Formula & Symmetry & System & Functional & Remark & Result & experimental value \\
\hline
211 MAX phase Ta$_{2}$AlC & - & - & r2SCAN & - & one-dimensional rms displacement of Ta atoms at 298 K 0.049 Å; one-dimensional rms displacement of Al atoms at 298 K 0.077 Å; one-dimensional rms displacement of C atoms at 298 K 0.058 Å & - \\
hexagonal SrAgAs & P-62m & - & r2SCAN & without LO-TO splitting & highest optical phonon frequency at Γ 168 cm⁻¹ & - \\
Cs2PaNp3O12 & P-1 & - & r2SCAN & - & energy above the ground-state hull 1 meV atom⁻¹; cohesive energy (E$_{coh}$) 6.18 eV/atom; crystallographic density D$_{x}$ 6.63 g/cc; spin-orbit-corrected formation energy per atom -3.176 eV/atom & - \\
polar orthorhombic hafnia-structured ZrO$_{2}$ (110)–Fe (110) interface & - & - & r²SCAN+rVV10 & this method failed a lab check: a work of adhesion's change between two substrates & interfacial work of separation 1.68 J/m^2; adhesion work (no more than twice the surface energy of the metal) 1.68 J/m^2; wetting angle 114 degrees & Fe on ZrO2: work of adhesion = 1.37 J/m² (liquid metal, in Ar + H2, sessile drop contact angle) \\
trigonal LiInAs & P-3m1 & - & r²SCAN shifted to the HSE06 gap & - & static index of refraction (electronic only) 3.32; ε$_{inf}$ 11.0; index of refraction at 589 nm 3.83; Δn(λ → ∞) 0.274; optical anisotropy Δn (589 nm) 0.072; threshold energy for direct absorption of 1 per micrometer 0.70 eV & - \\
Li2O2 & C2/m & F on O's site & r²SCAN with HSE06 band edges & further charges may be stable & emission FWHM at 300 K for electron capture in charge state 0 0.71 eV & - \\
rhombohedral AgScO$_{2}$ (01-12)/rock-salt LiF (100) heterojunction & - & - & r²SCAN+rVV10 with HSE06 band edges & - & valence band lineup (AgScO$_{2}$ measured from LiF) 4.17 eV; conduction band lineup (AgScO$_{2}$ measured from LiF) -4.16 eV & - \\
L12 CrNi$_{3}$ & - & uniaxial strain ∥ [001]: -1% & SevenNet-l3i5 (machine-learned potential) & - & lowest optical phonon frequency at Γ (imaginary shown as negative) 162.5 cm⁻¹ & - \\
monoclinic MnIF & P2$_{1}$/c & - & r²SCAN+U+rVV10 & - & magnitude of the I quadrupole coupling constant 113 MHz; position of the highest-frequency peak in the iodine NQR spectrum 30.9 MHz; electric field gradient V$_{zz}$ at F -5.33 ×10²¹ V/m²; electric field gradient asymmetry η at the fluorine nucleus 0.16 & - \\
NiCo3Cr8S16 & R3m & - & r2SCAN & - & net magnetization 0.00 μB per atom & - \\
tetragonal double perovskite Sr$_{2}$GaSbO$_{6}$ & - & (100) facet, top layer 2 O, then Sr$_{2}$GaSbO$_{2}$, from the bulk band edges & HSE06 & - & surface electron affinity χ 4.56 eV & - \\
Mg-terminated KMgF$_{3}$ (001)–W (110) interface & - & - & r²SCAN+rVV10 with HSE06 band edges & - & n-type Schottky barrier height 4.30 eV & - \\